Computed values

Crystal & Symmetry & Functional & Result \\
\hline
pentlandite-type Co$_9$Se$_8$ & - & DFT (r2SCAN) & log moment slope with log volume 3.89; hydrostatic bulk modulus 51.1 GPa \\
tantalum tungsten selenide (Ta$_3$WSe$_8$) & Cm, monoclinic & r²SCAN+rVV10 & log moment slope with log volume 0.68; hydrostatic bulk modulus 37.8 GPa \\
Zr$_2$Co$_2$Zn intermetallic & Immm, orthorhombic & DFT (r2SCAN) & log moment slope with log volume 2.63; hydrostatic bulk modulus 140 GPa \\
FePd$_2$Pt$_5$ intermetallic & I4/mmm, tetragonal & DFT (r2SCAN) & log moment slope with log volume 1.06; hydrostatic bulk modulus 231 GPa \\
silver chromium rhodium sulfide (Ag$_2$Cr$_2$RhS$_6$) & C2/m, monoclinic & DFT (r2SCAN) & log moment slope with log volume 0.47; hydrostatic bulk modulus 51.8 GPa \\
Ba$_4$Sr$_5$ intermetallic & I4/mmm, tetragonal & DFT (r2SCAN) & log moment slope with log volume -0.03; hydrostatic bulk modulus 9.8 GPa \\
Ti$_3$Fe$_8$In intermetallic & R3m, rhombohedral & DFT (r2SCAN) & log moment slope with log volume 1.12; hydrostatic bulk modulus 139 GPa \\
ScFe$_6$Ga$_6$ intermetallic & Immm, orthorhombic & DFT (r2SCAN) & log moment slope with log volume 1.15; hydrostatic bulk modulus 126 GPa \\
double perovskite IrMgLa$_2$O$_6$ & - & DFT (r2SCAN) & log moment slope with log volume 0.43; hydrostatic bulk modulus 158 GPa \\
lanthanum rhodium iridium arsenide (La$_2$RhIr$_3$As$_4$) & P$\bar{4}$m2, tetragonal & DFT (r2SCAN) & log moment slope with log volume 4.12; hydrostatic bulk modulus 155 GPa \\
Ba2SrRuO6 & I4/m & DFT (r2SCAN) & log moment slope with log volume 0.05; hydrostatic bulk modulus 111 GPa \\
Y$_2$Ru$_3$Al intermetallic & P6$_3$/mmc, hexagonal & DFT (r2SCAN) & log moment slope with log volume 1.99; hydrostatic bulk modulus 141 GPa \\
MnRuIrAl & F-43m & DFT (r2SCAN) & log moment slope with log volume 0.74; hydrostatic bulk modulus 230 GPa \\
La$_{12}$Y$_3$In intermetallic & P4/mmm, tetragonal & DFT (r2SCAN) & log moment slope with log volume 1.31; hydrostatic bulk modulus 28.3 GPa \\
Ti$_2$TaZn$_2$ intermetallic & I4/mmm, tetragonal & DFT (r2SCAN) & log moment slope with log volume 0.92 \\
lanthanum manganese palladium germanide (LaMnPdGe$_2$) & I$\bar{4}$m2, tetragonal & DFT (r2SCAN) & log moment slope with log volume 0.29; hydrostatic bulk modulus 99.8 GPa \\
TaCo$_4$Rh intermetallic & F$\bar{4}$3m, cubic & DFT (r2SCAN) & log moment slope with log volume 0.99; hydrostatic bulk modulus 229 GPa \\
TiTa4Nb & P-3m1 & DFT (r2SCAN) & log moment slope with log volume 14.3; hydrostatic bulk modulus 174 GPa \\
V$_2$RuGa intermetallic & Immm, orthorhombic & DFT (r2SCAN) & log moment slope with log volume 12.4; hydrostatic bulk modulus 168 GPa \\
V$_3$O$_4$F$_2$ & P2$_1$, monoclinic & r²SCAN+U & log moment slope with log volume 0.05; hydrostatic bulk modulus 173 GPa \\
zirconium iron boride (ZrFe$_4$B$_2$) & P4$_2$/mnm, tetragonal & DFT (r2SCAN) & log moment slope with log volume 1.25; hydrostatic bulk modulus 186 GPa \\
Hf2VS4 & C2/m & DFT (r2SCAN) & log moment slope with log volume 1.03; hydrostatic bulk modulus 86.4 GPa \\
Ni$_6$Mg$_2$BC & Fm$\bar{3}$m, cubic & DFT (r2SCAN) & log moment slope with log volume 2.54; hydrostatic bulk modulus 174 GPa \\
Pt$_2$NiAl intermetallic & I4/mmm, tetragonal & DFT (r2SCAN) & log moment slope with log volume 1.35; hydrostatic bulk modulus 220 GPa \\